Calculations on hexagonal Ti3Pb [P63/mmc, #194] with r²SCAN yield a charge-current spin polarization P_j (majority spin positive) of 0.00 %, a lowest intraband plasma frequency over all polarization directions of 1.92 eV, a ħω_p (largest principal component) of 2.69 eV, a bulk resistivity times mean free path, ρ_0λ of 23.6 10⁻¹⁶ Ω m², a resistivity times electron mean free path along the axis where the product is smallest of 16.6 10⁻¹⁶ Ω m² and a resistivity × electron MFP, worst axis of 29.8 10⁻¹⁶ Ω m².

Calculations on hexagonal Ta5Si3N [P63/mcm, #193] with r²SCAN yield a charge-current spin polarization P_j (majority spin positive) of 0.00 %, a lowest intraband plasma frequency over all polarization directions of 3.27 eV, a ħω_p (largest principal component) of 4.59 eV, a bulk resistivity times mean free path, ρ_0λ of 18.2 10⁻¹⁶ Ω m², a resistivity times electron mean free path along the axis where the product is smallest of 12.0 10⁻¹⁶ Ω m² and a resistivity × electron MFP, worst axis of 24.6 10⁻¹⁶ Ω m².

Calculations on UAl3 [P63/mmc] with r²SCAN yield a charge-current spin polarization P_j (majority spin positive) of 0.00 %, a lowest intraband plasma frequency over all polarization directions of 2.27 eV, a ħω_p (largest principal component) of 2.93 eV, a bulk resistivity times mean free path, ρ_0λ of 24.3 10⁻¹⁶ Ω m², a resistivity times electron mean free path along the axis where the product is smallest of 20.1 10⁻¹⁶ Ω m² and a resistivity × electron MFP, worst axis of 27.0 10⁻¹⁶ Ω m².

With r²SCAN, we obtain for TiNbS3 [P3m1] a charge-current spin polarization P_j (majority spin positive) of 0.00 %, a lowest intraband plasma frequency over all polarization directions of 0.59 eV, a ħω_p (largest principal component) of 1.72 eV, a bulk resistivity times mean free path, ρ_0λ of 64.2 10⁻¹⁶ Ω m², a resistivity times electron mean free path along the axis where the product is smallest of 45.3 10⁻¹⁶ Ω m² and a resistivity × electron MFP, worst axis of 386.8 10⁻¹⁶ Ω m².

Calculations on orthorhombic Hf2Sn [Pnma, #62] with r²SCAN yield a charge-current spin polarization P_j (majority spin positive) of 0.00 %, a lowest intraband plasma frequency over all polarization directions of 1.87 eV, a ħω_p (largest principal component) of 2.52 eV, a bulk resistivity times mean free path, ρ_0λ of 27.7 10⁻¹⁶ Ω m², a resistivity times electron mean free path along the axis where the product is smallest of 22.1 10⁻¹⁶ Ω m² and a resistivity × electron MFP, worst axis of 35.4 10⁻¹⁶ Ω m².

With r²SCAN, we obtain for NbMo3 [Immm] a charge-current spin polarization P_j (majority spin positive) of 0.00 %, a lowest intraband plasma frequency over all polarization directions of 6.95 eV, a ħω_p (largest principal component) of 7.78 eV, a bulk resistivity times mean free path, ρ_0λ of 8.0 10⁻¹⁶ Ω m², a resistivity times electron mean free path along the axis where the product is smallest of 7.2 10⁻¹⁶ Ω m² and a resistivity × electron MFP, worst axis of 9.3 10⁻¹⁶ Ω m².

With r²SCAN, we obtain for tetragonal YIr2B2C [I4/mmm, #139] a charge-current spin polarization P_j (majority spin positive) of 0.00 %, a lowest intraband plasma frequency over all polarization directions of 4.28 eV, a ħω_p (largest principal component) of 5.55 eV, a bulk resistivity times mean free path, ρ_0λ of 12.5 10⁻¹⁶ Ω m², a resistivity times electron mean free path along the axis where the product is smallest of 11.3 10⁻¹⁶ Ω m² and a resistivity × electron MFP, worst axis of 15.8 10⁻¹⁶ Ω m².